Calculated properties

Sc₃Ti₂NbN₆ (C2/m, monoclinic) / r2SCAN / calculated E_gap: 0.00 eV
LiZnPO4·H2O (Pna21) / r2SCAN / NLO coefficient d_powder: 0.45 pm/V / maximum SHG coefficient d for parallel pump and harmonic polarizations: 0.97 pm/V / Miller δ: 0.144 pm/V
CsHgRhCl₆ (P312, trigonal) / HSE06 / calculated smallest direct gap: 3.65 eV / calculated band gap in the presence of spin-orbit coupling: 3.58 eV / calculated spin-orbit-corrected direct band-gap energy: 3.58 eV
W2S3Te (P2/m), sheet, 1 layer / HSE06+D3 / cleavage energy: 0.36 J m⁻²
GaTi₃N₂ (P6₃/mmc, hexagonal) / r2SCAN / bulk modulus K: 196 GPa
Ba₂Cu₃O₅ (Immm, orthorhombic) / r2SCAN / cell volume per atom: 13.8 Å^3/atom
Ti₄Ge₂CO (P3̄m1, trigonal) / r2SCAN / titanium 3d density of states at the Fermi energy per eV per titanium atom: 0.81 / germanium 4s density of states at the Fermi energy per eV per germanium atom: 0.017 / germanium 4p density of states at the Fermi energy per eV per germanium atom: 0.14 / carbon 2p density of states at the Fermi energy per eV per carbon atom: 0.037 / oxygen 2p density of states at the Fermi energy per eV per oxygen atom: 0.099
β-Sn / r2SCAN / temperature coefficient of resistance (TCR) at room temperature: 0.34 % per K / electrical resistivity at 77 K: 2.3 micro-ohm cm / electrical resistivity ρ at room temperature of a 8 nm wire oriented along the most favourable of the three axes: 13 micro-ohm cm / current-weighted average electron MFP ⟨ℓ⟩ at room temperature: 8.8 nm / Drude relaxation time at room temperature: 5.6 fs / electronic thermal conductivity from the Wiedemann–Franz law at room temperature: 69 W/m·K